Simulation summary

crystal & space group & functional & result \\
\hline
C15 Zn$_{2}$Zr & - & DFT (LDA) & conventional cell volume 372.5 Å³; number of atoms in the cell 24 \\
NbSc$_{2}$Zn & P4/mmm & mBEEF & conventional cell volume 78.52 Å³; number of atoms in the cell 4 \\
F$_{3}$La & P6$_{3}$/mmc & DFT-r2SCAN & unit cell volume 110.0 Å³; number of atoms in the cell 8 \\
Cs2NaTiF6 & Fm-3m & DFT-r2SCAN & unit cell volume (Z = 4) 671.4 Å³ \\
MgPt & P4/mmm & DFT-r2SCAN & volume of the unit cell 30.90 Å³; number of formula units Z 1; volume per atom 15.45 Å³ \\
InNb$_{3}$O$_{6}$ & Immm & DFT-r2SCAN & unit cell volume 503.6 Å³; number of formula units Z 4; volume per atom 12.59 Å³ \\
(C$_{2}$H$_{6}$SBr)$_{2}$(TeBr$_{6}$) & P$\bar{1}$ & rev-vdW-DF2 & unit-cell volume 500.0 Å³; number of formula units Z 1 \\
LaCoC2 & P4/nmm & DFT-r2SCAN & unit cell volume (Z = 2) 103.5 Å³ \\
AlCaNi$_{3}$Zn & P2/m & PET-OMat-S (machine-learned potential) & cell volume 90.45 Å³; number of formula units Z 1; volume per atom 15.08 Å³ \\
CaS$_{2}$ & Immm & r²SCAN+D3(BJ) & conventional cell volume (Z = 2) 138.5 Å³; volume per atom 23.09 Å³ \\
HfNbTiZn & P4mm & DFT-r2SCAN & unit cell volume 70.95 Å³; number of atoms in the cell 4 \\
Cu3AgI4 & P-43m & GFN1-xTB (tight binding) & cell volume (8 atoms) 249.0 Å³ \\
Au$_{2}$In$_{3}$Y & Pmc2$_{1}$ & DFT-r2SCAN & unit cell volume 271.0 Å³; number of formula units Z 2 \\
SrTiO3 & P4mm & DFT-PBE & volume of the conventional unit cell (Z = 1) 61.61 Å³ \\
karrooite (MgO$_{5}$Ti$_{2}$) & Cmcm & HSEsol & unit cell volume 353.6 Å³; number of atoms in the cell 32 \\
Al$_{5}$AsN$_{2}$P$_{2}$ & R3m & HSE03 & conventional cell volume (hexagonal axes) 496.3 Å³; number of formula units Z 3 \\
AgZnZr$_{6}$ & Pm$\bar{3}$ & DFT-HSE06 & cell volume V (Z = 1) 169.2 Å³ \\
YCuZn & C2/m & DFT-PBEsol & unit cell volume (Z = 4) 216.0 Å³ \\
AlIn$_{2}$P$_{2}$Sb & P3m1 & DFT-HSE06 & conventional cell volume (Z = 1) 160.3 Å³; volume per atom 26.71 Å³ \\
Al$_{2}$CuGaO$_{5}$ & Pnma & DFT-r2SCAN & volume of the unit cell (36 atoms) 361.8 Å³ \\
Cr$_{5}$Si & Cmmm & DFT-r2SCAN & unit-cell volume 147.5 Å³; number of formula units Z 2 \\
MgNa2SnSe4 & I-4 & DFT (LDA) & unit cell volume (16 atoms) 434.3 Å³; volume per atom 27.14 Å³ \\
AlAu & P4/nmm & DFT-r2SCAN & unit cell volume 67.04 Å³; number of atoms in the cell 4 \\
YScAl2O6 & R-3 & DFT-r2SCAN & unit cell volume (hexagonal axes, Z = 3) 351.7 Å³; volume per atom 11.72 Å³ \\
MoPt2 & Immm & PET-OMat-S (machine-learned potential) & volume of the conventional unit cell (6 atoms) 92.16 Å³ \\
melilite-type Ge$_{2}$O$_{7}$Sr$_{2}$Zn & - & DFT-HSE06 & cell volume 357.4 Å³; number of formula units Z 2; volume per atom 14.89 Å³ \\
ordered Sn$_{0.75}$Si$_{0.25}$O$_{2}$ & P3 & rigid-ion Morse (force field) & unit cell volume 294.9 Å³; number of atoms in the cell 12; volume per atom 24.58 Å³ \\
Ga$_{2}$LaMn$_{6}$Sn$_{4}$ & P6/mmm & DFT-r2SCAN & conventional cell volume 247.7 Å³; number of atoms in the cell 13 \\
rutile (O$_{2}$Ti) & - & SCAN+rVV10 & unit cell volume 62.19 Å³; number of formula units Z 2; volume per atom 10.36 Å³ \\
BaHf$_{2}$O$_{6}$Sr & Imm2 & SevenNet-l3i5 (machine-learned potential) & unit cell volume 288.1 Å³; number of formula units Z 2 \\
GaAlN2 & P3m1 & PET-MAD-S 1.6+D3(BJ) (machine-learned potential) & conventional cell volume 43.21 Å³; number of atoms in the cell 4; volume per atom 10.80 Å³ \\
CsGdSe$_{2}$ & R$\bar{3}$m & DFT-PBEsol & unit cell volume (hexagonal axes) 382.8 Å³; number of atoms in the cell 12; volume per atom 31.90 Å³ \\